Simulation summary

According to r2SCAN, Sc4NiRh2Ga (space group R-3m) has an energy above hull (E_hull) of 57 meV per atom, a cohesive energy of the solid of 5.09 eV per atom, a density of states at the Fermi level of 0.53 per eV per atom, a bare Sommerfeld coefficient of 10.00 mJ/(mol K²) and a density ρ of 6.30 g cm⁻³.

According to r2SCAN, Zr3Pd2Zn4 (space group Cccm, No. 66) has an energy above hull (E_hull) of 41 meV per atom, a cohesive energy of the solid of 3.95 eV per atom, a density of states at the Fermi level of 0.49 per eV per atom, a bare Sommerfeld coefficient of 10.35 mJ/(mol K²) and a density ρ of 8.29 g cm⁻³.

At the r2SCAN level, HfTi2Rh3 (space group P4/mmm) shows an energy above hull (E_hull) of 41 meV per atom, a cohesive energy of the solid of 6.17 eV per atom, a density of states at the Fermi level of 0.74 per eV per atom, a bare Sommerfeld coefficient of 10.44 mJ/(mol K²), a density ρ of 10.4 g cm⁻³ and an energy of formation including the spin-orbit interaction of -0.824 eV per atom.

At the r2SCAN+rVV10 level, Cs2AcPaS4 (space group P2/m) shows an energy above hull (E_hull) of 48 meV per atom, a cohesive energy of the solid of 4.99 eV per atom, a density of states at the Fermi level of 0.51 per eV per atom, a bare Sommerfeld coefficient of 9.68 mJ/(mol K²), a density ρ of 5.53 g cm⁻³ and an energy of formation including the spin-orbit interaction of -1.916 eV per atom.

At the r2SCAN level, VWRh6 (space group P4/mmm) shows an energy above hull (E_hull) of 24 meV per atom, a cohesive energy of the solid of 5.99 eV per atom, a density of states at the Fermi level of 0.58 per eV per atom, a bare Sommerfeld coefficient of 10.88 mJ/(mol K²), a density ρ of 12.85 g cm⁻³ and an energy of formation including the spin-orbit interaction of -0.327 eV per atom.

According to r2SCAN, K2PuTa2O7 (space group I4/mmm, No. 139) has an energy above hull (E_hull) of 32 meV per atom, a cohesive energy of the solid of 6.32 eV per atom, a density of states at the Fermi level of 0.30 per eV per atom, a bare Sommerfeld coefficient of 8.4 mJ/(mol K²), a density ρ of 7.67 g cm⁻³ and an energy of formation including the spin-orbit interaction of -2.879 eV per atom.

According to r2SCAN, Pd2AgAu (space group P4/mmm, No. 123) has an energy above hull (E_hull) of 8 meV per atom, a cohesive energy of the solid of 3.72 eV per atom, a density of states at the Fermi level of 0.48 per eV per atom, a bare Sommerfeld coefficient of 4.52 mJ/(mol K²), a density ρ of 13.36 g cm⁻³ and an energy of formation including the spin-orbit interaction of -0.099 eV per atom.

According to r2SCAN+rVV10, Ba6AgP2 (space group P-31m) has an energy above hull (E_hull) of 64 meV per atom, a cohesive energy of the solid of 3.32 eV per atom, a density of states at the Fermi level of 0.57 per eV per atom, a bare Sommerfeld coefficient of 12.06 mJ/(mol K²) and a density ρ of 3.84 g cm⁻³.